First-principles data

HfTiNi (Pnma) by DFT (r2SCAN) -> unit cell volume 197.3 Å³, number of formula units Z 4
Hf2VIrO8 (Cmm2) by DFT (r2SCAN) -> volume of the unit cell 272.8 Å³, number of formula units Z 2
GaAl6As6Bi (R3m) by GFN1-xTB (tight binding) -> cell volume (hexagonal axes, 42 atoms) 1003 Å³
Th4ZnGa3 (Amm2) by DFT (r2SCAN) -> cell volume 411.5 Å³, number of atoms in the cell 16, volume per atom 25.72 Å³
tetragonal YOCl by DFT (r2SCAN) -> cell volume (Z = 2) 101.5 Å³, volume per atom 16.92 Å³
HgZn3SSe3 (Cm) by DFT-PBEsol -> unit cell volume 367.2 Å³, number of formula units Z 2
Cs2MoI6 (P-3m1) by DFT-PBEsol -> cell volume (9 atoms) 359.7 Å³
Tl2TaSCl5 (I4mm) by PET-MAD-S 1.6 (machine-learned potential) -> conventional cell volume (Z = 2) 493.9 Å³, volume per atom 27.44 Å³
LiMgSn2Ta3WO16 (Cmm2) by DFT (r2SCAN) -> conventional cell volume (Z = 4) 1107 Å³, volume per atom 11.53 Å³
SnO2 (R32) by DFT-PBE -> cell volume V (hexagonal axes, 27 atoms) 728.7 Å³, volume per atom 26.99 Å³
Y2Pt2SiTe (R3m) by PET-OMat-S (machine-learned potential) -> volume of the conventional unit cell (hexagonal axes, 18 atoms) 416.9 Å³
Hf2ZrZnP (Cmc21) by GAM (remark: doubtful: it relaxed to a cell whose proportions differ from the given one's by over 8%) -> cell volume V 387.8 Å³, number of atoms in the cell 20, volume per atom 19.39 Å³
Au3SbSe4 (P-43m) by DFT (LDA) -> volume of the unit cell 177.7 Å³, number of atoms in the cell 8
Pt (Fm-3m) by DFT-PBE -> cell volume 62.34 Å³, number of atoms in the cell 4
Ba2GeO4 (I4/mmm) by DFT-PBE -> unit cell volume 217.4 Å³, number of atoms in the cell 14
LuYAsTe (R3m) by r2SCAN+rVV10 -> unit cell volume (hexagonal axes) 308.2 Å³, number of formula units Z 3, volume per atom 25.68 Å³
ordered Zr0.5Ti0.5V2N (Imma) by PET-OMat-S (machine-learned potential) -> volume of the conventional unit cell (32 atoms) 401.3 Å³
Mn2HF3 (P2/m) by r2SCAN+U -> cell volume 296.2 Å³, number of atoms in the cell 24, volume per atom 12.34 Å³
Cs2S (Fm-3m) by DFT (r2SCAN) -> volume of the unit cell (12 atoms) 545.0 Å³
ordered Ba0.5Sr0.5TiO3 (P4/mmm) by rigid-ion Morse (force field) -> volume of the unit cell (10 atoms) 124.5 Å³
BaLaZn2Sn2 (P-3m1) by vdW-DF3-opt2 -> volume of the conventional unit cell (6 atoms) 170.3 Å³
BaGe6 (R-3c) by DFT (r2SCAN) -> conventional cell volume (hexagonal axes, Z = 6) 1055 Å³
GdOsH4 (C2221) by DFT (r2SCAN) -> volume of the unit cell 221.8 Å³, number of formula units Z 4, volume per atom 9.240 Å³
In2AlP2As (Imm2) by DFT-PBE -> unit cell volume (Z = 2) 304.2 Å³, volume per atom 25.35 Å³
Li2S (Pnma) by DFT-PBEsol -> cell volume (Z = 4) 168.3 Å³
Rb2NaCoF6 (Fm-3m) by SevenNet-l3i5 (machine-learned potential) -> unit cell volume 606.3 Å³, number of atoms in the cell 40
BaAlF6 (Fm-3m) by DFT (LDA) -> volume of the conventional unit cell (32 atoms) 638.2 Å³
Li2GeO3 (P61) by DFT (r2SCAN) -> cell volume 376.6 Å³, number of atoms in the cell 36, volume per atom 10.46 Å³
Ti3Ge4Si2 (C222) by AM05 -> cell volume (Z = 2) 266.7 Å³
Cd2ZnSe3 (Cc) by hybrid DFT (HSE06) -> cell volume (Z = 4) 645.1 Å³
NaHF2 (Pnnm) by hybrid DFT (HSE06) -> volume of the conventional unit cell (8 atoms) 90.26 Å³
CuPtAl6 (P4/mmm) by DFT-PBE -> unit cell volume (Z = 1) 121.4 Å³